First-principles data

Calculations on a bilayer with WSeTe on top of ZrSe2 with HSE06 with r2SCAN's spin-orbit shift (remark: unreliable, as it has next to no gap) yield a calculated band gap of ZrSe2 of 1.08 eV and a calculated band gap of WSeTe of 1.49 eV.

With r2SCAN, we obtain for Pd15Ga4Bi (P4/mmm) a real part of the dielectric function at 633 nm of -5.0 and an ε_2 at 633 nm of 32.

Calculations on the (010) surface of IrSb2 (P2_1/c) (film 6.6 angstroms in thickness) with HSE06 yield a surface EA of 4.4 eV.

Calculations on tetragonal InGaAs2 (001) [zincblende (100)] with a cubic CrN (100) overlayer with r2SCAN+rVV10 yield a d_min (film–substrate) of 1.98 angstrom.

With r2SCAN, we obtain for YMg9Au3 (C2/m) a bare plasma frequency ω_pl of 4.60 eV, a Fermi-surface rms average of v_F of 5.86 ×10⁵ m/s, a bulk resistivity × electron mean free path of 14.9 ×10⁻¹⁶ Ω m², a ħω_p,min of 4.40 eV, a largest intraband plasma frequency of 4.87 eV and a resistivity scaling figure of merit ρλ for the best axis of 13.7 ×10⁻¹⁶ Ω m².

Calculations on CsCrP2S7 (C2) with HSE06 yield a magnetization M of 0.3 μB/atom.

Calculations on Zr2SnN (R3m) with PBEsol yield an electron-phonon resistivity at 300 K of 16 micro-ohm cm.

Calculations on amorphous B45Si32N23 (mass density 2.459 g cm⁻³) with r2SCAN+rVV10 (remark: a learned potential made the glass; the alloy has partly unmixed) yield a κ_min (Cahill-Pohl, 300 K) of 1.5 W/(m K), a high-temperature limit of the Cahill-Pohl minimum thermal conductivity of 2.3 W/(m K), a P-wave velocity V_P of 9.53 km/s and a v_T of 5.56 km/s.

With r2SCAN+rVV10 with HSE06 band edges, we obtain for tetragonal ZnSb2O6 (100) with a rhombohedral Ni3Se2 (10-11) overlayer (remark: this method failed a lab check: a barrier's change between two metals on one substrate) an n-type SBH of -0.178 eV and a p-type SBH of 2.99 eV.

Calculations on the (0001) surface of HgP2 (R3m) (top layer P, then P and Hg and, on the other side, top layer Hg, then P) with r2SCAN+rVV10 yield a surface energy averaged over both terminations of 0.22 J m⁻², a cleavage energy E_cl of 27.4 meV/Å^2 and an average tensile surface stress (τ_11 + τ_22)/2 of 0.0 N/m.

With PBEsol, we obtain for Al5N3PAs (Imm2) (-1% isotropic strain within the (010) plane) an atomic volume of 14 Å³/atom.

With HSE06, we obtain for double perovskite neodymium magnesium titanate (remark: 4f levels left out) a calculated minimum vertical gap between the valence and conduction bands of 5.11 eV and a calculated band gap with SOC of 5.01 eV.

With r2SCAN+rVV10, we obtain for amorphous Si15As6Se79 (remark: a learned potential made the glass; this method failed its lab check; its conductivities tend to be low) an Allen–Feldman thermal conductivity κ_AF at T = 100 K of 0.113 W/(m K), an Allen–Feldman thermal conductivity κ_AF at T = 150 K of 0.119 W/(m K), an Allen–Feldman thermal conductivity κ_AF at T = 200 K of 0.122 W/(m K), an Allen–Feldman thermal conductivity κ_AF at T = 250 K of 0.124 W/(m K), an Allen–Feldman thermal conductivity κ_AF at T = 400 K of 0.126 W/(m K) and an Allen–Feldman thermal conductivity κ_AF at T = 500 K of 0.127 W/(m K).

Calculations on BaRhIrSi2 (I-4m2) with r2SCAN yield a ρ × λ (worst axis) of 36.2 ×10⁻¹⁶ Ω m².

Calculations on the (010) surface of CoNb2(P2O7)3 (P2_1/c) (top layer O, then O, half a layer of O and O) with r2SCAN+U yield a displacement of surface oxygen atoms away from the middle of the slab of 0.16 angstrom.

With r2SCAN, we obtain for KNa3WO5 (C2/m) an average on-site harmonic force constant for potassium of 40 N/m, an average on-site harmonic force constant for sodium of 74 N/m, an average on-site harmonic force constant for tungsten of 821 N/m and an average on-site harmonic force constant for oxygen of 220 N/m.